Computed values

At the r²SCAN level, tetragonal La2Rh4SnGe3 (P-4m2) shows a shear modulus of 46.2 GPa, a Young's modulus of 125 GPa, a Poisson ratio of 0.35, a density of 8.82 g/cm³, a hydrostatic bulk modulus of 135 GPa and a universal anisotropy index of 0.21.
According to r²SCAN, orthorhombic FeCo2Pt6 (Fmmm) has a shear modulus of 94.1 GPa, a Young's modulus of 249 GPa, a Poisson ratio of 0.32, a density of 17.5 g/cm³, a hydrostatic bulk modulus of 235 GPa and a universal anisotropy index of 0.78.
At the r²SCAN+rVV10 level, orthorhombic Bi2SeS2 (Immm) shows a shear modulus of 15.1 GPa, a Young's modulus of 40.3 GPa, a Poisson ratio of 0.34, a density of 6.33 g/cm³, a hydrostatic bulk modulus of 36.0 GPa and a universal anisotropy index of 11.
According to r²SCAN, monoclinic Ga4TiO8 (C2/m) has a shear modulus of 79 GPa and a Young's modulus of 206 GPa.
According to r²SCAN, tetragonal HoNi2Ge2 (I4/mmm) has a shear modulus of 54.1 GPa, a Young's modulus of 143 GPa, a Poisson ratio of 0.32, a density of 9.04 g/cm³, a hydrostatic bulk modulus of 133 GPa and a universal anisotropy index of 0.20.
At the r²SCAN level, triclinic Ag2PdAlF6 (P-1) shows a shear modulus of 21.2 GPa, a Young's modulus of 57.9 GPa, a Poisson ratio of 0.37, a density of 6.01 g/cm³, a hydrostatic bulk modulus of 68.3 GPa and a universal anisotropy index of 2.1.
According to r²SCAN, orthorhombic ThPd (Pnma) has a shear modulus of 19 GPa and a Young's modulus of 54 GPa.
At the r²SCAN+rVV10 level, monoclinic Ba3Sn2S7 (P21/c) shows a shear modulus of 16 GPa and a Young's modulus of 41 GPa.
At the r²SCAN level, hexagonal Sc8CoAl3 (P63mc) shows a shear modulus of 48.5 GPa, a Young's modulus of 119 GPa, a Poisson ratio of 0.22, a density of 3.34 g/cm³, a hydrostatic bulk modulus of 71.0 GPa and a universal anisotropy index of 0.07.
At the r²SCAN+U level, triclinic GaV2O5 (P-1) shows a shear modulus of 91.0 GPa, a Young's modulus of 239 GPa, a Poisson ratio of 0.31, a density of 5.09 g/cm³, a hydrostatic bulk modulus of 209 GPa and a universal anisotropy index of 0.47.
At the r²SCAN level, tetragonal Hg8Ir8O27 (P-4m2) shows a shear modulus of 84 GPa and a Young's modulus of 219 GPa.
At the r²SCAN level, rhombohedral Ca2Pd6GeB (R-3m) shows a shear modulus of 38.8 GPa, a Young's modulus of 105 GPa, a Poisson ratio of 0.35, a density of 7.57 g/cm³, a hydrostatic bulk modulus of 116 GPa and a universal anisotropy index of 0.81.
At the r²SCAN level, tetragonal Zr4TaW2Tc3C5 (P4/mmm) shows a shear modulus of 166 GPa and a Young's modulus of 413 GPa.
According to r²SCAN, Sc7Ge2N10 (P-3m1) has a shear modulus of 97 GPa and a Young's modulus of 237 GPa.
At the r²SCAN level, Th3B2C3 (P2/m) shows a shear modulus of 81.2 GPa, a Young's modulus of 200 GPa, a Poisson ratio of 0.23, a density of 9.66 g/cm³, a hydrostatic bulk modulus of 122 GPa and a universal anisotropy index of 0.63. Experimentally, it has a density of 9.94 g/cm³ (from unit cell).
At the r²SCAN level, hexagonal Zr4TlC3 (P63/mmc) shows a shear modulus of 110 GPa and a Young's modulus of 267 GPa.